DFT results

Compound & Space group & System & measured & Theory & Result \\
\hline
GdBi$_{3}$O$_{4}$Cl$_{4}$ & Pmm2 & - & - & r2SCAN+rVV10 & largest atom-resolved magnetic moment 6.88 μB; net magnetization 0.00 T; FM stabilisation energy against the most favourable competing order -1 meV per magnetic atom \\
wurtzite silicon carbide & - & shear strain of +1.5% between the [0001] and [11$\bar{2}$0] directions & unstrained SiC (phase not stated): electron mass 0.6 m_e (mean value) & GFN1-xTB (tight binding) & CBM effective mass 0.55 m0 \\